First-principles data

Chevrel-phase CuMo₃S₄ [P1̄] was studied in r²SCAN, where its plasma frequency equals 1.75 eV, its RMS Fermi velocity equals 1.81 ×10⁵ m/s, its resistivity–mean free path product (ρλ) equals 31.0 ×10⁻¹⁶ Ω m², its minimum plasma frequency equals 1.58 eV, its Drude plasma energy (maximum over directions) equals 1.85 eV and its best-axis ρλ equals 27.9 ×10⁻¹⁶ Ω m².